First-principles data

* Ti3WC2As2 (space group P3m1): PET-OMat-S (machine-learned potential) volume of the conventional unit cell 106.7 Å³, number of formula units Z 1
* monoclinic Ta<sub>2</sub>Nb<sub>2</sub>As<sub>4</sub>SbP<sub>3</sub> (space group Cm): SevenNet-l3i5 (machine-learned potential) volume of the conventional unit cell (24 atoms) 432.4 Å³
* Li3YAs2 (space group P-3m1): r2SCAN meta-GGA volume of the conventional unit cell (6 atoms) 104.7 Å³, volume per atom 17.46 Å³
* In2Al4Sb3As3 (space group Cm): r2SCAN meta-GGA volume of the conventional unit cell 665.4 Å³, number of formula units Z 2
* orthorhombic Mg<sub>6</sub>La<sub>4</sub>CdAg (space group Fmm2): HSE06 hybrid DFT volume of the conventional unit cell (Z = 4) 1336 Å³
* Nb2CAl MAX phase (space group P63/mmc): DFT (PBEsol) volume of the conventional unit cell (Z = 2) 114.3 Å³, volume per atom 14.29 Å³
* orthorhombic gallium(III) selenide: DFT (PBE) volume of the conventional unit cell 263.2 Å³, number of atoms in the cell 10
* monoclinic Pd<sub>3</sub>InSn (space group C2/m): r2SCAN meta-GGA volume of the conventional unit cell 344.3 Å³, number of formula units Z 4